Simulation summary

WMoTe2Se2 [P-6m2], Re on W's site
functional: r2SCAN+rVV10 with HSE06 band edges
number of singly occupied orbitals in the +1 charge state: 0.00
number of singly occupied orbitals in the 0 charge state: 1

SrAl₂S₄ [Fddd, No. 70], V(Sr) center, Wyckoff position 8b at (0.12, 0.12, 0.62)
functional: r2SCAN with HSE06 band edges
remark: further charges may be stable
number of singly occupied orbitals in the +2 charge state: 0.00
number of singly occupied orbitals in the 0 charge state: 0.00
number of singly occupied orbitals in the -1 charge state: 1
number of singly occupied orbitals in the -2 charge state: 0.00

Au₂(SeO₃)₂(SeO₄) [Cmc2₁, No. 36], Hᵢ center
functional: r2SCAN+rVV10 with HSE06 band edges
remark: further charges may be stable
number of singly occupied orbitals in the +1 charge state: 0.00
number of singly occupied orbitals in the 0 charge state: 1

Ga₂TeS₂ [I4₁md, No. 109], Sᵢ center
functional: r2SCAN+rVV10 with HSE06 band edges
number of singly occupied orbitals in the +1 charge state: 1
number of singly occupied orbitals in the 0 charge state: 0.00
number of singly occupied orbitals in the -2 charge state: 0.00

Mg₂CdTe₃ [Cc, No. 9], vanadium-on-Mg substitution, 4a position with (x, y, z) = (0, 0.08, 0)
functional: r2SCAN+rVV10 with HSE06 band edges
number of singly occupied orbitals in the +1 charge state: 2
number of singly occupied orbitals in the 0 charge state: 3

Ba₃Al(BO₃)₃ [R3̄, No. 148], B(Al) center, 3a position with (x, y, z) = (0, 0, 0)
functional: r2SCAN with HSE06 band edges
remark: further charges may be stable
number of singly occupied orbitals in the 0 charge state: 0.00
number of singly occupied orbitals in the -1 charge state: 1
number of singly occupied orbitals in the -2 charge state: 0.00
number of singly occupied orbitals in the -3 charge state: 1

carlfriesite (CaTe₃O₈), V(Te) center, Wyckoff position 8f (0.22, 0.09, 0.86)
functional: r2SCAN with HSE06 band edges
remark: further charges may be stable
number of singly occupied orbitals in the +4 charge state: 0.00
number of singly occupied orbitals in the 0 charge state: 0.00
number of singly occupied orbitals in the -2 charge state: 0.00
number of singly occupied orbitals in the -3 charge state: 1
number of singly occupied orbitals in the -4 charge state: 0.00

Sr₂ZnS₃ [Pnma, No. 62], N(S) center, Wyckoff position 4c at (0.01, 0.25, 0.4)
functional: r2SCAN with HSE06 band edges
number of singly occupied orbitals in the +3 charge state: 0.00
number of singly occupied orbitals in the +2 charge state: 1
number of singly occupied orbitals in the +1 charge state: 0.00
number of singly occupied orbitals in the 0 charge state: 1
number of singly occupied orbitals in the -1 charge state: 0.00

RhF₃ [R3̄c, No. 167], Fᵢ center
functional: r2SCAN with HSE06 band edges
number of singly occupied orbitals in the +1 charge state: 0.00
number of singly occupied orbitals in the 0 charge state: 1
number of singly occupied orbitals in the -1 charge state: 0.00

wurtzite-stannite Cu₂HgGeS₄, V(Ge) center
functional: r2SCAN with HSE06 band edges
remark: further charges may be stable
number of singly occupied orbitals in the +2 charge state: 0.00
number of singly occupied orbitals in the 0 charge state: 0.00
number of singly occupied orbitals in the -3 charge state: 1

ordered AgAlSe₀.₅S₁.₅ [C2, No. 5], V(Se) center
functional: r2SCAN with HSE06 band edges
number of singly occupied orbitals in the +2 charge state: 0.00
number of singly occupied orbitals in the 0 charge state: 0.00
number of singly occupied orbitals in the -1 charge state: 1

zinc-blende ZnS [F-43m], In on Zn's site
functional: r2SCAN with HSE06 band edges
remark: further charges may be stable
number of singly occupied orbitals in the +1 charge state: 0.00
number of singly occupied orbitals in the 0 charge state: 1

dehydroxylated pyrophyllite (Al2Si4O11) [P-1], interstitial Al
functional: r2SCAN+rVV10 with HSE06 band edges
number of singly occupied orbitals in the +3 charge state: 0.00
number of singly occupied orbitals in the +2 charge state: 1
number of singly occupied orbitals in the +1 charge state: 0.00
number of singly occupied orbitals in the 0 charge state: 1
number of singly occupied orbitals in the -1 charge state: 0.00

ordered PbZr₀.₅Ti₀.₅O₃ [P4mm, No. 99], Hᵢ center
functional: r2SCAN with HSE06 band edges
number of singly occupied orbitals in the +1 charge state: 0.00
number of singly occupied orbitals in the 0 charge state: 1
number of singly occupied orbitals in the -1 charge state: 0.00

Ba₂CaWO₆ [I4/m, No. 87], Ca(Ba) center
functional: r2SCAN with HSE06 band edges
number of singly occupied orbitals in the +2 charge state: 0.00
number of singly occupied orbitals in the +1 charge state: 1
number of singly occupied orbitals in the 0 charge state: 0.00

Cu2MoS4 [P-42m], P on S's site
functional: r2SCAN+rVV10 with HSE06 band edges
number of singly occupied orbitals in the +1 charge state: 0.00
number of singly occupied orbitals in the 0 charge state: 1
number of singly occupied orbitals in the -1 charge state: 0.00